DFT results

crystal, symmetry, theory, remark, compression modulus [GPa], measured
AlCrVC, No. 164, r2SCAN, -, 162, "AlCrVC (MAX 211, P63/mmc): bulk modulus 219 GPa (anvil cell compression)"
SnHfS4, No. 10, r2SCAN+rVV10, -, 36, -
Li4CaGd4Mg3Si4O16F8, P1, r2SCAN, -, 116, -
AlGa2InO6, No. 12, r2SCAN+rVV10, -, 153, -
Ni8CoFe3, No. 65, MEAM (force field), -, 190, -
CdY4La, No. 123, HSE06, -, 39, -
CuIrRhHf, No. 47, r2SCAN, -, 226, -
PbPa2C, No. 166, r2SCAN, -, 96, -
Ga12Mo, No. 204, r2SCAN, doubtful, 85, -
Pt6Ba2SiB, No. 166, r2SCAN, -, 126, -
TiTeSe, No. 156, r2SCAN+rVV10, -, 33, -
PtCo2Fe9, No. 123, r2SCAN, -, 194, -
CoTi6P2, No. 189, r2SCAN, -, 157, -
BiGa2As, No. 160, r2SCAN+rVV10, -, 56, -
Al2PtSr, No. 63, r2SCAN, -, 65, -
PtNb2Ti, No. 40, PBEsol, -, 210, -